Zr3Ta2C5 (space group No. 166); DFT (r2SCAN) (remark: metallic, and in good metals electrons carry most of the heat); κel at 300 K from the Wiedemann–Franz relation 32 W m-1 K-1; Pugh's ductility index (B/G) 1.34; compressional wave velocity 7.58 km s⁻¹; sound velocity vT (shear mode) 4.64 km s⁻¹; Debye velocity 5.12 km s⁻¹; Debye temperature TD 663 K; amorphous limit of the lattice thermal conductivity 1.8 W m-1 K-1
Nb2VC2 (space group C2/m); DFT (r2SCAN) (remark: metallic, and in good metals electrons carry most of the heat); κel at 300 K from the Wiedemann–Franz relation 28 W m-1 K-1; Pugh's ductility index (B/G) 1.70; compressional wave velocity 7.69 km s⁻¹; sound velocity vT (shear mode) 4.42 km s⁻¹; Debye velocity 4.91 km s⁻¹; Debye temperature TD 635 K; amorphous limit of the lattice thermal conductivity 1.7 W m-1 K-1